crystal; symmetry; system; theory; theoretical band gap E_g [eV]
Ba8Ca(100) surface; I4/mmm; 12.8 Å thick layer; HSE12s; 0.00
LiSr2AgP2; P-6m2; -; AM05; 0.60